Computed values

Ac4IIr2 (R-3m)
functional: r²SCAN+D4
bulk modulus B: 35 GPa

IrSi3U (I4mm)
functional: r²SCAN
maximum ρλ over the transport axes: 33.5 ×10⁻¹⁶ Ω m²

BaMg2P2 (Fddd)
functional: r²SCAN+rVV10
cell volume per atom: 25.2 Å³ per atom

Co2PdPt5 (I4/mmm), [001] axis strained by +2.4%, remaining dimensions unchanged
functional: MACE-MPA-0 (machine-learned potential)
lowest zone-center optical phonon frequency (negative if imaginary): 43.53 cm^-1